Computed values

Crystal & Space group & System & Functional & Result & experimental value \\
\hline
alpha-Zn3(PO4)2 & - & - & DFT-r2SCAN & mass per unit volume 3.83 g cm⁻³; decomposition energy ΔE_d (compound minus competing phases) -20 meV atom⁻¹ & density 3.83 g/cm³ (monoclinic) \\
As2Se3 & C2/m & F on Se's site, site 4i at 0.27 0 0.33 & r²SCAN+rVV10 with HSE06 band edges & (+/-) thermodynamic transition level above the valence band edge 0.63 eV; (+/-) thermodynamic transition level below the conduction band edge 0.43 eV & - \\
Rh2 Si1 Zn1 & P4/mmm, No. 123 & - & DFT-r2SCAN & Im ε_inter at ħω = 3 eV 12; Im ε_inter at ħω = 5 eV 6.8 & - \\
Ag1 Ba1 Ca1 F7 & P21/c, No. 14 & - & DFT-r2SCAN & average QTAIM atomic volume of Ag 12.4 Å^3; average QTAIM atomic volume of Ba 24.2 Å^3; average QTAIM atomic volume of Ca 11.7 Å^3; average QTAIM atomic volume of F 14.5 Å^3 & - \\
Mn1 Se3 Zn2 & Cc, No. 9 & - & DFT-r2SCAN & specific isochoric heat capacity c_v at T = 298 K 0.336 J/g·K & - \\
Cs2 F5 Ni1 & P4/mmm, No. 123 & -2.4% uniaxial strain parallel to [001] & DFT-r2SCAN & volume per atom 20.7 Å^3/atom & - \\
H1 N2 P1 & P2/c, No. 13 & - & DFT-r2SCAN & theoretical rate of change of the minimum vertical gap with the natural logarithm of volume -0.44 eV; hydrostatic bulk modulus 59.5 GPa & - \\
Ga2 Se1 Si1 & I-42d, No. 122 & - & derived from AMSET without the carriers' screening of phonons (r²SCAN's bands fitted to HSE06's, with spin-orbit coupling), and from the phonons' Boltzmann equation (r²SCAN) & maximum p-type thermoelectric figure of merit at 600 K (κ_L scaled from 300 K) 0.368 & - \\
Mn3 O8 P2 & P21/c, No. 14 & (100) face & r²SCAN+U & γ_surf 0.53 J/m2 & - \\
O3-NaRhO2 & R-3m, No. 166 & fluorine at the oxygen position (F_O), at the chemical potential limit most favorable to the defect & r²SCAN with HSE06 band edges & E_f(q = +1, E_F = E_VBM) 0.52 eV; E_f(q = 0, E_F = E_VBM) 2.32 eV; E_f(q = -1, E_F = E_VBM) 4.62 eV & - \\
In2HfBr2I4 & C2/m & - & DFT-HSE06 & theoretical E_g 2.82 eV & - \\
BiSb3Te6 & R3m & - & r²SCAN+rVV10 and r²SCAN & electron Fröhlich coupling constant 0.232; electron polaron binding energy E_p 3.5 meV; polaron mass for electrons 0.13 mₑ; Fröhlich coupling constant α for holes 0.220; polaronic binding energy of a hole 3.3 meV; hole effective mass including the polaron correction 0.12 mₑ & - \\